Calculated properties

amorphous Ge₁₅As₁₈Se₆₇ (at.%); r²SCAN+rVV10 (remark: a learned potential made the glass); specific heat capacity in the harmonic approximation at 500 K 0.316 kJ/(kg K); specific heat capacity in the harmonic approximation at 600 K 0.318 kJ/(kg K)
amorphous (ZrO₂)₀.₆₃(SiO₂)₀.₂₉(HfO₂)₀.₀₈; r²SCAN+rVV10 (remark: a learned potential made the glass); specific heat capacity in the harmonic approximation at 100 K 0.178 kJ/(kg K); specific heat capacity in the harmonic approximation at 150 K 0.281 kJ/(kg K); specific heat capacity in the harmonic approximation at 200 K 0.362 kJ/(kg K); specific heat capacity in the harmonic approximation at 250 K 0.425 kJ/(kg K); specific heat capacity in the harmonic approximation at 300 K 0.473 kJ/(kg K); specific heat capacity in the harmonic approximation at 400 K 0.538 kJ/(kg K)
amorphous Ge₄₇Te₂₂Se₃₁ (at.%); r²SCAN+rVV10 (remark: a learned potential made the glass); specific heat capacity in the harmonic approximation at 100 K 0.212 kJ/(kg K); specific heat capacity in the harmonic approximation at 150 K 0.247 kJ/(kg K); specific heat capacity in the harmonic approximation at 200 K 0.263 kJ/(kg K); specific heat capacity in the harmonic approximation at 250 K 0.271 kJ/(kg K); specific heat capacity in the harmonic approximation at 300 K 0.276 kJ/(kg K); specific heat capacity in the harmonic approximation at 400 K 0.281 kJ/(kg K)
amorphous Si₀.₇₅Al₀.₂₅O₀.₇₃₂N₀.₇₆₂; r²SCAN+rVV10 (remark: a learned potential made the glass); specific heat capacity in the harmonic approximation at 500 K 0.972 kJ/(kg K); specific heat capacity in the harmonic approximation at 600 K 1.04 kJ/(kg K)